Al5IrCoTa (P1); hybrid DFT (HSE06) (remark: doubtful: it includes the strain energy of another functional's geometry); energy per atom referenced to the Pmm2 atomic arrangement 23.26 meV atom⁻¹